Computed values

Ga2PSb (space group Pm) was studied in DFT-r2SCAN, where its unit cell volume equals 290.5 Å³ and its number of formula units Z equals 3.
Within DFT-r2SCAN, Be₅HgI₁₂ (space group C2, no. 5) is found to have a unit cell volume of 1407 Å³ and a number of atoms in the cell of 36.
Within PET-OMAD-S (machine-learned potential), SiO₂ (silicon(IV) oxide) (space group Ama2, no. 40) is found to have a unit cell volume of 370.6 Å³ and a number of atoms in the cell of 24.
CrLi₂KO₃ (space group Pnma, no. 62) was studied in PBE+U, where its unit cell volume (28 atoms) equals 355.6 Å³.
MnFe2PtNi2 (space group P2/m) was studied in DFT-PBEsol, where its unit cell volume (6 atoms) equals 71.54 Å³.
ZnAu₂SiS₄ (space group I4̄2m, no. 121) was studied in DFT-PBEsol, where its unit cell volume (Z = 2) equals 319.8 Å³ and its volume per atom equals 19.98 Å³.
AlZnPd₃Ca (space group P2/m, no. 10) was studied in PET-OMat-S (machine-learned potential), where its unit cell volume (Z = 1) equals 108.0 Å³.
Within DFT (LDA), Al₅Mo₃ (space group Cmmm, no. 65) is found to have a unit cell volume (16 atoms) of 232.9 Å³.
ordered SnS₀.₂Se₀.₆Te₀.₂ (space group R3m, no. 160) was studied in DFT-HSE06, where its unit cell volume (hexagonal axes) equals 842.8 Å³, its number of atoms in the cell equals 30 and its volume per atom equals 28.09 Å³.
GaCoSc₂ (space group P4/mmm, no. 123) was studied in MS-B86bl, where its unit cell volume (Z = 1) equals 70.40 Å³.
NpRbO₃ (space group Pm3̄m, no. 221) was studied in DFT-r2SCAN, where its unit cell volume (Z = 1) equals 80.00 Å³.
Ca2SnF8 (space group C2/m) was studied in DFT-PBEsol, where its unit cell volume (22 atoms) equals 304.5 Å³.
Cd₂OTe (space group P3m1, no. 156) was studied in MACE-MPA-0 (machine-learned potential), where its unit cell volume (Z = 1) equals 101.3 Å³.
Within DFT-r2SCAN, VSrNaO₄ (space group P2₁/c, no. 14) is found to have a unit cell volume (Z = 4) of 399.6 Å³.
Within PET-MAD-S 1.6 (machine-learned potential), HfTiO4 (space group Pmmn) is found to have a unit cell volume (12 atoms) of 126.4 Å³.
CoCdLiF₆ (space group C2/c, no. 15) was studied in r2SCAN+U, where its unit cell volume (36 atoms) equals 427.7 Å³.
CuSbS₂ (copper antimony disulphide) (space group Pnma, no. 62) was studied in HSE06+D3, where its unit cell volume (Z = 4) equals 315.2 Å³ and its volume per atom equals 19.70 Å³.
Within PET-OMat-S (machine-learned potential), In₇NSb₆ (space group R3m, no. 160) is found to have a unit cell volume (hexagonal axes, Z = 3) of 1413 Å³.
Within DFT-PBE, Mg₇Gd (space group Im3̄m, no. 229) is found to have a unit cell volume of 393.1 Å³ and a number of atoms in the cell of 16.
Within DFT-PBEsol, Nb₂TaN₃ (space group Amm2, no. 38) is found to have a unit cell volume (12 atoms) of 127.8 Å³.
Sn(SO₄)₂ (stannic sulfate) (space group P2₁/c, no. 14) was studied in DFT-HSE06, where its unit cell volume (Z = 2) equals 294.1 Å³ and its volume per atom equals 13.37 Å³.
EuCu2Al (space group C2/m) was studied in PET-OMat-S (machine-learned potential), where its unit cell volume equals 159.3 Å³, its number of formula units Z equals 2 and its volume per atom equals 19.92 Å³.
InAu2Sb (space group Pmmm) was studied in SevenNet-l3i5 (machine-learned potential), where its unit cell volume (4 atoms) equals 96.13 Å³.
AsTe (space group I4/mmm, no. 139) was studied in r2SCAN+rVV10, where its unit cell volume equals 215.6 Å³ and its number of atoms in the cell equals 8.